{"compound": "NaLaIn2Cl6", "space_group": "R3", "method": "rev-vdW-DF2", "conventional cell volume (hexagonal axes) [Å³]": 922.1, "number of formula units Z": 3}
{"compound": "Fe3CoPdNi", "space_group": "Amm2", "method": "EAM (force field)", "unit-cell volume [Å³]": 145.5, "number of atoms in the cell": 12}
{"compound": "C15H12MoN2O6", "space_group": "P-1", "method": "r2SCAN+rVV10", "volume of the unit cell (Z = 2) [Å³]": 712.8}
{"compound": "Sr2Cu", "space_group": "I4/mcm", "method": "DFT-r2SCAN", "unit-cell volume (12 atoms) [Å³]": 426.5}
{"compound": "Ta4Mo3", "space_group": "I4/mmm", "method": "DFT-PBEsol", "unit-cell volume [Å³]": 230.7, "number of atoms in the cell": 14}
{"compound": "silver indium sulfide", "space_group": "C2/m", "method": "PET-MAD-S 1.6+D3(BJ) (machine-learned potential)", "conventional cell volume [Å³]": 189.0, "number of atoms in the cell": 8, "volume per atom [Å³]": 23.63}
{"compound": "V2Fe", "space_group": "Fmmm", "method": "r2SCAN+rVV10", "remark": "doubtful", "unit-cell volume (12 atoms) [Å³]": 148.8}
{"compound": "Al3AsS3", "space_group": "Cm", "method": "MACE-MPA-0 (machine-learned potential)", "conventional cell volume [Å³]": 317.8, "number of formula units Z": 2}
{"compound": "In6GaAs6Sb", "space_group": "R3m", "method": "DFT-PBEsol", "conventional cell volume (hexagonal axes, Z = 3) [Å³]": 1191, "volume per atom [Å³]": 28.35}
{"compound": "Hf4CuP", "space_group": "P4/mcc", "method": "MACE-MPA-0 (machine-learned potential)", "conventional cell volume [Å³]": 221.9, "number of atoms in the cell": 12}
{"compound": "TiNbPd2", "space_group": "P4/mmm", "method": "DFT-r2SCAN", "cell volume [Å³]": 62.72, "number of atoms in the cell": 4}
{"compound": "MgZn3Se4", "space_group": "P3m1", "method": "DFT (LDA)", "unit cell volume (8 atoms) [Å³]": 182.2}
{"compound": "WTeO6", "space_group": "Fm-3m", "method": "DFT-PBEsol", "cell volume V (32 atoms) [Å³]": 431.4}
{"compound": "MgZr4Zn5", "space_group": "P4/mmm", "method": "DFT-r2SCAN", "volume of the conventional unit cell [Å³]": 181.9, "number of formula units Z": 1, "volume per atom [Å³]": 18.19}
{"compound": "VWMoSi6", "space_group": "Fmm2", "method": "PET-MAD-S 1.6 (machine-learned potential)", "unit cell volume [Å³]": 468.1, "number of atoms in the cell": 36}
{"compound": "fcc cobalt", "method": "DFT-PBE", "unit cell volume [Å³]": 43.51, "number of atoms in the cell": 4}
{"compound": "Zn4SiP4", "space_group": "P-4m2", "method": "DFT-r2SCAN", "unit cell volume (36 atoms) [Å³]": 663.1, "volume per atom [Å³]": 18.42}
{"compound": "MgIn2GeN4", "space_group": "I-42m", "method": "PET-OMAD-S (machine-learned potential)", "conventional cell volume [Å³]": 217.4, "number of formula units Z": 2}
{"compound": "Sr2HfMnO6", "space_group": "P4/mmm", "method": "PET-OMat-S (machine-learned potential)", "remark": "not the ground state", "unit cell volume (Z = 1) [Å³]": 130.6}
{"compound": "TaRuCoAl", "space_group": "Pmmm", "method": "SOGGA", "unit-cell volume [Å³]": 54.29, "number of atoms in the cell": 4}
{"compound": "NaMgN", "space_group": "P4/nmm", "method": "r2SCAN+rVV10", "unit cell volume [Å³]": 80.58, "number of atoms in the cell": 6}
{"compound": "Ru3NiSi4", "space_group": "R3", "method": "SevenNet-0 (machine-learned potential)", "volume of the conventional unit cell (hexagonal axes) [Å³]": 305.9, "number of atoms in the cell": 24, "volume per atom [Å³]": 12.75}
{"compound": "In4O6F", "space_group": "P-43m", "method": "r2SCAN+rVV10", "unit cell volume (Z = 1) [Å³]": 137.5}
{"compound": "OsAl2", "space_group": "I4/mmm", "method": "DFT-r2SCAN", "conventional cell volume [Å³]": 82.62, "number of atoms in the cell": 6}
{"compound": "δ-AuSn", "space_group": "P6_3/mmc", "method": "DFT-r2SCAN", "conventional cell volume (4 atoms) [Å³]": 91.97}
{"compound": "C10H7As3", "space_group": "P-1", "method": "r2SCAN+D3(BJ)", "cell volume (Z = 2) [Å³]": 522.4, "volume per atom [Å³]": 13.06}
{"compound": "Cs2NaTaTe4", "space_group": "I-42m", "method": "PET-OMat-S (machine-learned potential)", "volume of the conventional unit cell [Å³]": 699.9, "number of formula units Z": 2}
{"compound": "AlSeF", "space_group": "C2/m", "method": "HSE06+D3(BJ)", "volume of the unit cell [Å³]": 219.8, "number of atoms in the cell": 12}
{"compound": "Be3SiAs2Te2", "space_group": "I-42d", "method": "r2SCAN+rVV10", "cell volume (Z = 16) [Å³]": 2619}
{"compound": "ZnTi4N3", "space_group": "P6_3/mmc", "method": "DFT-r2SCAN", "unit-cell volume [Å³]": 179.5, "number of formula units Z": 2}
{"compound": "HfZrNi4Al2", "space_group": "P-6m2", "method": "DFT-r2SCAN", "unit cell volume [Å³]": 114.7, "number of atoms in the cell": 8}
{"compound": "KAlSnPbO6", "space_group": "R3", "method": "DFT (LDA)", "conventional cell volume (hexagonal axes) [Å³]": 371.4, "number of atoms in the cell": 30}